Computed values

hcp Fe (#194)
functional: PET-OMAD-S (machine-learned potential)
unit-cell volume: 19.63 Å³
number of atoms in the cell: 2